## MgRuGe (I4mm)
r2SCAN results
total magnetic moment: 0.00 μB/formula unit

## CaWMnP2 (I-4m2)
HSE06 results
remark: another spin order may be lower
total magnetic moment: 3.04 μB/formula unit

## LuCuSb2 (P4/nmm)
rev-vdW-DF2 results
total magnetic moment: 0.00 μB/formula unit

## LaRh3Ga2 (P6/mmm)
r2SCAN+rVV10 results
total magnetic moment: 0.00 μB/formula unit

## PbBr2 (lead dibromide) (C2/m)
r2SCAN+rVV10 results
total magnetic moment: 0.00 μB/formula unit

## KNdS2 (R-3m)
HISS results
remark: other calculations of this phase find no net moment
total magnetic moment: 3.0 μB/formula unit

## Be3CoS4 (P3m1)
r2SCAN results
total magnetic moment: 0.00 μB/formula unit

## Fe3Si (Fm-3m)
RPBE+SOC results
total magnetic moment: 5.05 μB/formula unit

## BiSn5Se6 (P2_1/m)
rev-vdW-DF2 results
total magnetic moment: 0.00 μB/formula unit

## MnPt2Cu6 (C2/m)
r2SCAN results
remark: not the ground state
total magnetic moment: 4.24 μB/formula unit

## Li2HgO2 (I4/mmm)
HSE06 results
total magnetic moment: 0.00 μB/formula unit

## Co4Pt5In (P4/mmm)
LDA (VWN) results
remark: another spin order may be lower
total magnetic moment: 8.85 μB/formula unit

## BaBiCuS3 (Cmcm)
r2SCAN+rVV10 results
total magnetic moment: 0.00 μB/formula unit

## Cu2FeSnS4 (copper iron tin sulfide) (I-42m)
r2SCAN results
total magnetic moment: 0.00 μB/formula unit

## Y2Ge2N4Se (P-3)
r2SCAN+rVV10 results
total magnetic moment: 0.00 μB/formula unit

## TaRuO4 (P2_1/c)
PBE results
remark: another spin order may be lower
total magnetic moment: 0.86 μB/formula unit